Simulation summary

Crystal & Space group & Theory & Mean Bader effective charge Q$_{B}$ of Ba [e] & Mean Bader effective charge Q$_{B}$ of Zr [e] & Mean Bader effective charge Q$_{B}$ of Ti [e] & Mean Bader effective charge Q$_{B}$ of O [e] \\
\hline
Ba$_{4}$ZrTi$_{3}$O$_{12}$ & R-3m & r²SCAN & 1.60 & 2.66 & 2.28 & -1.33 \\